First-principles data

BeCu2SnTe4 in I-42m by PBEsol → lowest zone-centre optic mode frequency (negative when imaginary) 52.85 1/cm
Au2Al2Se3Te in C2, under 6 GPa by r2SCAN → lowest zone-centre optic mode frequency (negative when imaginary) 46.02 1/cm, one-third of the trace of the high-frequency dielectric tensor 9.508, direction-averaged n(0) 3.084
AgCu2Sn in Ama2 by PET-MAD-S 1.6 (machine-learned potential) → lowest zone-centre optic mode frequency (negative when imaginary) 53.76 1/cm
Ca4HgSn2 in R-3m by PET-OMat-S (machine-learned potential) → lowest zone-centre optic mode frequency (negative when imaginary) 48.22 1/cm
Sr3Fe2O5 in Immm by PBEsol (remark: doubtful) → lowest zone-centre optic mode frequency (negative when imaginary) 94.63 1/cm
HfSeH2 in Pmn21, uniaxial [100] strain of +2% by PET-OMAD-S (machine-learned potential) → lowest zone-centre optic mode frequency (negative when imaginary) 95.19 1/cm
KRb3Sr4Bi4 in I4mm, +3.6% biaxial strain parallel to (001) by SevenNet-0+D3(BJ) (machine-learned potential) (remark: doubtful: it relaxed to a cell whose proportions differ from the given one's by over 8%) → lowest zone-centre optic mode frequency (negative when imaginary) 32.06 1/cm
Nb3Au2 in I4/mmm, +1.5% uniaxial strain along [100] by HSE06 → lowest zone-centre optic mode frequency (negative when imaginary) 94.27 1/cm
LaAgGa2Al in I-4m2 by PBEsol → lowest zone-centre optic mode frequency (negative when imaginary) 66.96 1/cm, basal-plane resistivity due to electron-phonon scattering at 300 K 14.93 μΩ·cm, c-axis electron-phonon resistivity at 300 K 32.02 μΩ·cm, electron-phonon coupling constant λ 0.260, electronic mean free path ℓ at 300 K 14.32 nm
In2Al2PAs3 in P-4m2 by PBEsol → lowest zone-centre optic mode frequency (negative when imaginary) 54.76 1/cm
Mg2CuAlSe4 in I-42m, -3% biaxial strain in the (100) plane by HSE06 → lowest zone-centre optic mode frequency (negative when imaginary) 62.69 1/cm
AgCd2AlS4 in I-42m by r2SCAN → lowest zone-centre optic mode frequency (negative when imaginary) 42.62 1/cm, mean κ_lat (T = 300 K) 2.424 W/mK, in-plane (⊥ c) lattice thermal conductivity at 300 K 2.480 W/mK, c-axis lattice thermal conductivity at 300 K 2.313 W/mK, mean κ_lat of the monoisotopic crystal at T = 300 K 2.437 W/mK
Y2Ru2GeSi in P4mm, under 4 GPa by CHGNet 0.3.0 (machine-learned potential) → lowest zone-centre optic mode frequency (negative when imaginary) 68.98 1/cm
Au2ZnSb in R3m by MACE-MPA-0 (machine-learned potential) → lowest zone-centre optic mode frequency (negative when imaginary) 60.16 1/cm
In2Al4AsP3Sb2 in C2 by PET-OMat-S+D3(BJ) (machine-learned potential) → lowest zone-centre optic mode frequency (negative when imaginary) 38.35 1/cm
InGa2Al2N5 in Cm by PBEsol → lowest zone-centre optic mode frequency (negative when imaginary) 106.7 1/cm, one-third of the trace of the high-frequency dielectric tensor 5.781, direction-averaged n(0) 2.404